Computed values

Crystal, Space group, Method, Result
Ag3K4O4, "C2/m, no. 12", r2SCAN, cell volume V 449.5 Å³; number of atoms in the cell 22
Nb2WMo2, I4/mmm, PET-OMat-S (machine-learned potential), cell volume V (Z = 2) 167.7 Å³; volume per atom 16.77 Å³
Pb4SSeTe2, "Pmm2, no. 25", SevenNet-l3i5 (machine-learned potential), cell volume V 255.6 Å³; number of formula units Z 1
Al3As4Ga4N3, "Imm2, no. 44", PBEsol, cell volume V 474.0 Å³; number of atoms in the cell 28
AuCuY10, "I4/mmm, no. 139", PET-OMat-S (machine-learned potential), cell volume V (24 atoms) 700.4 Å³
AgAl2Au2Sr, "P-3m1, no. 164", PBEsol, cell volume V (Z = 1) 124.0 Å³
Br3CdCs, "P6_3/mmc, no. 194", PET-MAD-S 1.6+D3(BJ) (machine-learned potential), cell volume V 338.4 Å³; number of atoms in the cell 10
Cr3V3O10, P-1, r2SCAN+U, cell volume V 161.6 Å³; number of formula units Z 1
SrCa3Ni, P-1, r2SCAN, cell volume V 363.3 Å³; number of atoms in the cell 10
SnSi3O8, C2/m, PBE, cell volume V 217.6 Å³; number of atoms in the cell 24; volume per atom 9.069 Å³
MoSiZr, "P-62m, no. 189", LDA, cell volume V 145.9 Å³; number of atoms in the cell 9
GaInTe3, "C2/m, no. 12", WC, cell volume V 616.9 Å³; number of atoms in the cell 20; volume per atom 30.85 Å³